DFT results

compound & symmetry & case & functional & remark & result \\
\hline
Rb4AuBr3 & Cmmm & - & r²SCAN+rVV10 shifted to the HSE06 gap & - & n_∞ 1.74; optical permittivity ε_opt 3.03; index of refraction n for 589 nm light 1.80; static electronic birefringence 0.009; birefringence value (Δn) at λ = 589 nm 0.017; V_d 17 \\
Y2PS & R-3m & - & r2SCAN meta-GGA & - & number of 4d electrons per yttrium atom in filled states 2.0; number of 3p electrons per phosphorus atom in filled states 4.0; E_F-referenced center of mass of the occupied P 3p partial DOS -3.39 eV; number of 3p electrons per sulfur atom in filled states 4.7; E_F-referenced center of mass of the occupied S 3p partial DOS -5.18 eV \\
C20H19Br & Pc & - & HSE06 hybrid DFT & - & computed E_g 3.8 eV \\
Ru3TiSc2Si3(010) & Amm2 & 11.6 Å film & HSE06 hybrid DFT & doubtful: it includes the strain energy of another functional's geometry & surface energy σ 2.4 J m⁻² \\
CrTiSi & Pnma & - & r²SCAN with spin–orbit coupling & - & titanium orbital moment m_orb for S ∥ a -0.004 μ_B; local orbital moment on Ti for spin quantisation along the c axis -0.005 μ_B \\
Sc7Ag2Te2 & Imm2 & - & r2SCAN meta-GGA & - & V_zz at the Ag nucleus 7.18 ×10²¹ V/m²; Ag quadrupolar asymmetry parameter η_Q 0.68 \\
CdNbI4 & C2/m & - & PET-OMAD-S (machine-learned potential) & doubtful: it includes the strain energy of another functional's geometry & E_f -0.5 eV atom⁻¹ \\
CuMg2P2O8 & P-1 & - & r²SCAN with spin–orbit coupling & - & spin magnetization 0.08 T \\
ordered Sr0.5Ca0.5TiGeO5 & P2_1 & at 600 K & r2SCAN meta-GGA & - & lattice heat conductivity 2.2 W m⁻¹ K⁻¹; lattice thermal conductivity κ_l in the absence of isotopic disorder 2.2 W m⁻¹ K⁻¹; lattice thermal conductivity κ_L for 100 nm grains 2.0 W m⁻¹ K⁻¹; lattice thermal diffusivity 0.71 mm²/s; volumetric specific heat at constant volume 3.06 MJ/(m³ K); heat-capacity-weighted anharmonic phonon linewidth as a percentage of frequency 6.1 \\
Sn3BaO4 & P-62c & - & r2SCAN meta-GGA & - & computed direct band gap 2.18 eV \\
Pb4V2O21Se6 & Fdd2 & - & RPBE & it relaxed far from the starting structure & E_f -1.2 eV atom⁻¹ \\
CdS (10-10) [P6_3mc]/BaMoO4 (101) [I4_1/a] & - & - & r²SCAN+rVV10 & - & ideal work of separation (W_sep) 0.55 J m⁻²; minimum interfacial distance 2.26 Å; dipole potential step across the interface 1.75 eV \\
SiTe2 & Ibam & (110) surface & r²SCAN+rVV10 & - & surface energy σ 0.1 J m⁻² \\
GaInS3 & Cmc2_1 & In(Ga) & r²SCAN+rVV10 with HSE06 band edges & - & number of unpaired spins in charge state +1 1; number of unpaired spins in charge state 0 0.00 \\
InNi2Mg3La2 & Cm & - & r2SCAN meta-GGA & - & bulk modulus B_0 58 GPa \\
AlAsO4 & I-4 & (100) surface, ending in O over O and AlAs, from the bulk band edges & HSE06 hybrid DFT & - & surface ionization potential (IP) 11.4 eV \\
LiMg2Ir & Fm-3m & - & r2SCAN meta-GGA & - & lightness (L*) 84; colour parameter a* 1; b* 4; chroma (C*_ab) 4 \\
Ir2SbAsSe2 & P2_1 & -2.25% uniaxial strain along [001], other dimensions held & r2SCAN meta-GGA & - & computed E_g 1.3 eV \\
C10H10Br4Cl2N2O2U & P-1 & - & r²SCAN+rVV10 & - & number of 5f electrons per uranium atom in filled states 2.7; mean energy of the filled uranium 5f states measured from the valence band edge -1.68 eV; number of 2p electrons per carbon atom in filled states 2.7; mean energy of the filled carbon 2p states measured from the valence band edge -5.24 eV; number of 2p electrons per oxygen atom in filled states 4.4; mean energy of the filled oxygen 2p states measured from the valence band edge -2.77 eV \\
Au3ScO6 & P-1 & - & r2SCAN meta-GGA & without LO-TO splitting & highest-frequency Γ mode without LO–TO splitting 729 cm-1 \\
Hf2Te & - & (100) slab, about 8 Å thick & DFT (PBEsol) & - & work function Φ 4.0 eV \\
CaLi2I4(110) & C2/m & 13.0 Å film & DFT (PBEsol) & - & surface ionization potential (IP) 6.5 eV \\
PbCd15Ge8Si8P32(112) & P-4 & - & r2SCAN meta-GGA & may be polar & surface energy σ 0.8 J m⁻² \\
ordered CaZr0.25Ti0.75GeO5 & P-1 & - & r2SCAN meta-GGA & - & conduction-band effective mass 1.90 m₀ \\